Computed values

With r2SCAN, we obtain for Li2SiS3 in Cc an atomic volume of 19.5 Å³ per atom.
Calculations on tetragonal Ag1 Cs3 I4 in P-421c, #114 with PBE yield a ρ of 4.16 g/cm3 and a cohesive energy E_c of 2.45 eV per atom.
With PBEsol, we obtain for the (110) surface of WAs in I41md (5.9 Å film) a WF of 4.55 eV.
With HSE06, we obtain for tetragonal As1 B1 S4 in I-4, #82 a calculated min. direct gap of 2.78 eV.
Calculations on rhombohedral VPSe3 (vanadium phosphorus triselenide) in R-3, #148 with HSE06+D3 yield an atomic volume of 21.0 Å³ per atom.
With PBE, we obtain for orthorhombic Be1 Li4 N2 in Pnnm, #58 a ρ of 1.66 g/cm3, a decomposition energy (negative if stable) of 55 meV/atom and a cohesive energy E_c of 3.50 eV per atom.
Calculations on trigonal Cl6 Co1 Li1 Mo1 in P312, #149 with r²SCAN+rVV10 yield a calculated min. direct gap of 0.99 eV.
Calculations on BaPb2WO6 in R3 with r²SCANh yield an atomic volume of 16.1 Å³ per atom.
Calculations on trigonal Be8 P6 Sc3 Si2 in P-3m1, #164 with phonons alone in r²SCAN, at 300 K yield an electron MFP at room temperature from r²SCAN of 11.7 nm.
With r2SCAN, we obtain for Fe3Sn2Ge in P6/mmm a ρ of 7.62 g/cm3, a decomposition energy (negative if stable) of 117 meV/atom, a cohesive energy E_c of 4.00 eV per atom and a density of states at the Fermi level of 0.45 per eV per atom.
With r²SCAN+D4, we obtain for (H5O2)(Cl2)Cl in P2/m an atomic volume of 14.8 Å³ per atom.
Calculations on tetragonal Cu1 K1 Mn1 Se2 in I-4m2, #119 with r²SCAN+rVV10 (remark: or more) yield a maximum eigenvalue of the hole effective-mass tensor of 50 m_e.
Calculations on monoclinic P2 Si3 in C2/m, #12 with r2SCAN yield a r2SCAN-calculated ε_inf of 9.17.
With PBEsol, we obtain for orthorhombic Hf1 Ta1 Tc1 in Cmcm, #63 a ρ of 14.74 g/cm3 and a density of states at the Fermi level of 0.80 per eV per atom.
With HSE06, we obtain for tetragonal Cl12 Sr1 Ta2 in P-4, #81 a calculated min. direct gap of 4.06 eV and a calculated band gap with SOC of 4.00 eV.
Calculations on Ca3Ga2As4 in C2/c with r²SCAN+rVV10 yield a calculated energy gap of 0.93 eV.
With r2SCAN, we obtain for Li2YbTl in Fm-3m a ρ of 7.81 g/cm3, a cohesive energy E_c of 2.09 eV per atom and a density of states at the Fermi level of 1.236 per eV per atom.
With r2SCAN, we obtain for rhombohedral Mg1 Nb3 S6 in R-3, #148 an atomic volume of 19.1 Å³ per atom.
Calculations on SrThN2 in I41/amd with r²SCAN+rVV10 yield a calculated energy gap of 0.89 eV.
With PBE, we obtain for monoclinic calcium acetylide-II(010) (t_film = 6.1 Å) a surface ionization potential (IP) of 4.91 eV.
With a learned potential, in random cells that it relaxed and DFT didn't, we obtain for rhombohedral Cu2 Li2 Si2 Y1 in R-3m, #166 (pair: Cu Li) an energy of atomic ordering from a machine-learning force field (MLFF) of 62 meV/atom.
With r2SCAN, we obtain for tetragonal FeTe (iron monotelluride) in I-4m2, #119 a ρ of 5.42 g/cm3 and a cohesive energy E_c of 3.42 eV per atom. In the lab, FeTe (P4/nmm) shows a density of 6.8 g/cm³ and a cohesive energy of 650 kJ/mol (heats of formation).
With HSE06, we obtain for trigonal Al2 O7 Si2 in P-31m, #162 an atomic volume of 11.1 Å³ per atom.
Calculations on UB2O6 in C2/c with PBEsol, of the electrons alone, at long wavelengths yield a refractive index n of 1.813 and an optical anisotropy Δn of 0.236.